First-principles data

| crystal | symmetry | system | theory | remark | result |
|---|---|---|---|---|---|
| Rb5Ce2Cl12 | #12 | - | r2SCAN+U | - | partial DOS of Ce 5d states at EF per eV and Ce atom 0.002; partial DOS of Ce 4f states at EF per eV and Ce atom 5.33; partial DOS of Cl 3p states at EF per eV and Cl atom 0.033 |
| Ti4O5(101)/Mg3P2(110) interface | - | - | r2SCAN+rVV10 with HSE06 band edges | this method failed a lab check: a barrier's change between two metals on one substrate | n-type barrier height 0.297 eV; p-type barrier height 1.93 eV |
| Pd7In | #225 | - | r2SCAN meta-GGA | - | atomic volume 15 Å3/atom |
| Zr3Pt2AuAl3 | #189 | - | r2SCAN meta-GGA | - | color coordinate L* 79; a* (CIELAB colour) -1; yellowness (b*) -1; CIE 1976 a,b chroma 2 |
| La2P | #141 | - | DFT (PBEsol) | - | room-temperature resistivity 57 μΩ-cm |
| Ra2LaPaO6 | #12 | - | HSE06 hybrid DFT | - | computed minimum direct energy gap 5.20 eV; computed fundamental gap including spin–orbit effects 4.83 eV; computed direct band gap with SOC 4.83 eV |
| trieuropium tetrasulfide | #220 | 151Eu Mössbauer parameters | r2SCAN meta-GGA | - | Eu Mössbauer isomer shift with respect to EuF3 -5.7 mm/s |
| Eu2Cr2O7 | #12 | - | HSE06 hybrid DFT | - | computed band-gap energy 1.1 eV |
| Lu2FeAl4Ge2 | #139 | - | r2SCAN meta-GGA | - | size of the Ge NMR quadrupolar coupling CQ 11.3 MHz; max. NQR freq. (Ge) 1.89 MHz |
| TaNbVO6 | #163 | - | r2SCAN+U | - | valence-band separation Ev1 − Ev2 within the VBM spin channel 0.00 eV |
| IrAgCuAl | #216 | on the lattice of IrPdCuAl | SOGGA11 | - | frequency of the lowest Γ-point optical mode (negative values denote imaginary frequencies) 137.9 1/cm |
| Y2PtSe | #166 | - | r2SCAN meta-GGA | - | partial DOS of Y 4d states at EF per eV and Y atom 0.95; partial DOS of Pt 5d states at EF per eV and Pt atom 0.088; partial DOS of Se 4p states at EF per eV and Se atom 0.11 |
| GaAlSSe2 | #9 | -3% biaxial strain in the (001) plane | r2SCAN+rVV10 | - | computed band-gap energy 2.7 eV |
| PbP7 | #14 | - | r2SCAN meta-GGA | - | computed band-gap energy 1.0 eV |
| Na6HCl5 | #12 | - | r2SCAN with spin–orbit coupling | - | VB spin splitting 0.00 meV; coefficient α of the SOC-induced valence-band spin splitting 0.00 eV Å; conduction-band spin splitting Δc 0.00 meV; spin-splitting coefficient α for conduction electrons 0.00 eV Å |
| Ba3SiO | Pnma | - | r2SCAN+rVV10 | - | pressure coefficient of the band gap dE_g/dP -36.8 meV/GPa; computed hydrostatic deformation potential of the gap (dE_g/dlnV) 1.57 eV; bulk modulus (K) 42.7 GPa |
| ordered Hf0.5Ti0.5Ta7 | #65 | - | r2SCAN meta-GGA | - | size of the Ti NMR quadrupolar coupling CQ 6.08 MHz; max. NQR freq. (Ti) 1.30 MHz |
| TiIr3O8 | #71 | double counting: following, bands: r2scan, kelvin: 600 | r2SCAN+DMFT at 600 K, paramagnetic, with an assumed rate for phonons | with mostly assumed scattering | ρ_DMFT(600 K) 173 μΩ-cm; S (DMFT, 600 K) 26 uV/K |
| Ir12Co2Ni | #87 | +1.6% biaxial strain in the (001) plane | PBEsol+DMFT | - | largest long-lived d-shell local moment in the paramagnetic state 0.559 μ_B; maximum instantaneous local moment of a d shell 1.585 μ_B; quasiparticle mass enhancement 1.278 |
| Hf2Sb3Te | Cm | - | Meep, on r2SCAN+rVV10 | - | extinction ratio of the wire-grid polarizer at 248 nm 32.9 dB; WGP transmittance T at λ = 248 nm 48 % |
| potassium pentavanadate | #2 | - | HSE06 hybrid DFT | - | computed minimum direct energy gap 3.69 eV |
| ordered In0.4Al0.6N(100) surface | #5 | 7.3 Å film | HISS | - | computed smallest direct gap 2.084 eV |
| ordered K1.5Na0.5USe3 | #12 | - | r2SCAN+rVV10 | - | magnetic moment per atom 0.3 μB/atom |
| MgCu4P2 | P42/mnm | (001) surface, 7.4 Å film | HSE06 hybrid DFT | - | mean density of states in a window of roughly ±0.2 eV centred on EF 0.304 states/eV per atom |